Calculated properties

- Fe2As in Pnma: DFT-r2SCAN conventional cell volume 164.8 Å³, number of atoms in the cell 12
- Th2OsCl2 in P-3m1, No. 164: r²SCAN+rVV10 conventional cell volume (Z = 1) 139.2 Å³
- quicksilver in P6/mmm, No. 191: DFT-r2SCAN conventional cell volume 81.20 Å³, number of atoms in the cell 3
- Pd5CuCd3 in I4mm: DFT-r2SCAN conventional cell volume 285.1 Å³, number of atoms in the cell 18, volume per atom 15.84 Å³
- FrMnSb in P4/nmm: DFT-PBEsol conventional cell volume 198.2 Å³, number of formula units Z 2
- Sm2Ir3PdSi4 in P-4m2, No. 115: SevenNet-0 (machine-learned potential) conventional cell volume (Z = 1) 174.2 Å³, volume per atom 17.42 Å³
- Y6Ni3PtAg6 in P-6, No. 174: SevenNet-0 (machine-learned potential) conventional cell volume 336.9 Å³, number of formula units Z 1
- LaAg in Pm-3m: DFT-r2SCAN conventional cell volume (2 atoms) 55.47 Å³
- ordered In0.5Ga0.5N in P4/mmm, No. 123: GFN1-xTB (tight binding) conventional cell volume (4 atoms) 50.29 Å³, volume per atom 12.57 Å³
- GaTi2SbO8 in P2_1/c, No. 14: r²SCANh conventional cell volume 253.9 Å³, number of formula units Z 2
- VMoIrRh in Pmmm, No. 47: WC conventional cell volume (4 atoms) 55.86 Å³, volume per atom 13.96 Å³
- CsMgCuSe2 in Cmme, No. 67: DFT-PBEsol conventional cell volume 554.4 Å³, number of formula units Z 4
- HfTiSi2O8 in I-4m2, No. 119: DFT-PBEsol conventional cell volume 245.4 Å³, number of formula units Z 2
- Y12Ni6Sn in Im-3, No. 204: DFT-r2SCAN conventional cell volume (Z = 2) 922.6 Å³
- Ba2GdInTe5 in Cmc2_1, No. 36: PBE0 conventional cell volume 1338 Å³, number of formula units Z 4
- Zn5Ag3Al4 in Cm, No. 8: DFT-r2SCAN conventional cell volume (24 atoms) 376.9 Å³
- CrSbO4 in I41md: r²SCAN+U conventional cell volume 259.9 Å³, number of atoms in the cell 24
- SnMgO2 in P4mm, No. 99: optB86b-vdW+U conventional cell volume 70.49 Å³, number of atoms in the cell 4
- lanthanum lutetium oxide in Pnma, No. 62: PET-OMat-S (machine-learned potential) conventional cell volume 293.7 Å³, number of atoms in the cell 20
- Na2AgSbBr6 in Fm-3m, No. 225: DFT-r2SCAN conventional cell volume 1362 Å³, number of atoms in the cell 40
- TiO2 in P3121: rigid-ion Morse (force field) conventional cell volume (9 atoms) 172.7 Å³
- HfPtS4 in P2/m, No. 10: optB86b-vdW conventional cell volume 122.0 Å³, number of atoms in the cell 6
- In4SSe5 in C2/m, No. 12: DFT-r2SCAN conventional cell volume 513.7 Å³, number of formula units Z 2
- C4H10Cl2N6O4Zn in P21/c: DFT-PBEsol conventional cell volume (Z = 2) 568.8 Å³
- In3Ga2P2As3 in Imm2, No. 44: DFT-r2SCAN conventional cell volume 500.5 Å³, number of formula units Z 2
- In3AlAs4 in Pm: PET-OMat-S (machine-learned potential) conventional cell volume 447.8 Å³, number of formula units Z 2
- molybdenum dinitride in P6_3/mmc, No. 194: WC conventional cell volume 55.84 Å³, number of atoms in the cell 6
- Sr2ScAuO6 in Fm-3m, No. 225: Hartree-Fock conventional cell volume 521.4 Å³, number of atoms in the cell 40
- Hf2Zr3Zn in P4/mmm, No. 123: MS-B86bl conventional cell volume 128.2 Å³, number of atoms in the cell 6
- double perovskite Ba2ScSbO6: DFT-r2SCAN conventional cell volume (40 atoms) 556.4 Å³
- Cs2InCrBr6 in Fm-3m: DFT-r2SCAN conventional cell volume 1392 Å³, number of atoms in the cell 40
- trisilver phosphate in I-42m, No. 121: DFT (LDA) conventional cell volume 213.9 Å³, number of atoms in the cell 16